Crystal, Symmetry, System, Theory, Remark, Result
RuLa, P6_3/mmc, "(11-20) surface plane, film thickness 9.7 Å", rev-vdW-DF2, -, E_vac − E_F 3.04 eV
Co12Pt17, I-43m, -, r2SCAN, -, G-modulus 58 GPa; Young's modulus 160 GPa
V2AgTlO6, C2/c, -, r2SCAN, -, m_h* (4° from a*) 10 m0; b-axis hole effective mass 15 m0; hole effective mass at 4° from the c axis 19 m0
KNa2LiH4, Cmcm, -, HSE06, -, calculated band-gap energy 4.80 eV
ZnTi(BO3)2, P21/c, Co on Zn's site, r²SCAN with HSE06 band edges, "further charges may be stable; Its formation energy is below zero at every Fermi level, so either the crystal takes up this defect in bulk, or a competing phase that would limit it isn't listed", "zero-phonon line energy E_ZPL for capture of an electron by the defect with charge +1 2.67 eV; lattice relaxation energy for electron capture by the +1 charge state 0.80 eV; mean phonon energy E_ph for capture of an electron by the +1 charge state 86 meV; lower-bound estimate of the Huang–Rhys parameter S for electron trapping in charge state +1 9.3; classical barrier for electron capture by multiphonon emission at a center of charge +1 1.09 eV; free-to-bound emission peak (radiative electron capture, initial q = +1) 1.87 eV"
I-42m Zr3GeO8(001) covered by I4/mmm ZrH2(112), -, -, r²SCAN+rVV10, this method failed a lab check: work of separation, W_sep 2.13 J m⁻²
Pd3NiCa2As4, P-4m2, -, r2SCAN, -, DOS at E_F 0.45 per eV per atom
Zn(0001)/Nb-terminated NbB2(0001), -, -, r²SCAN+rVV10, -, "W_sep 3.53 J m⁻²; effective work of adhesion min(W_sep, 2γ_metal) 1.15 J m⁻²; Young's contact angle 0 deg; interlayer distance at the interface 2.05 Å"
ZnCs4AsP, R3m, -, r2SCAN, -, harmonic mean of the directional hole effective masses 1.280 m0; maximum phonon frequency at Γ (simulation cell) 393.5 1/cm; mixing enthalpy with respect to R-3m Cs4ZnAs2 and R-3m Cs4ZnP2 0.625 meV/atom
ordered Mg0.75Zn0.25Se, Amm2, (010) plane strained biaxially by -1%, PBEsol, without LO-TO splitting, highest phonon wavenumber at q = 0 (without LO–TO splitting) 314 1/cm
UNi2Ge2, I4/mmm, -, SCAN+rVV10, -, net magnetic moment μ 0.00 μB per atom
SnTl4Se8, R3m, -, SCAN+rVV10, -, mean atomic volume 28.7 Å³/atom